First-principles data

Compound, Space group, Theory, Average volume per atom [A^3/atom]
WMn₂Si, "P4/mmm, no. 123", r²SCAN, 12.0
GaIr₄Ti₅, "P4/mmm, no. 123", r²SCAN, 15.1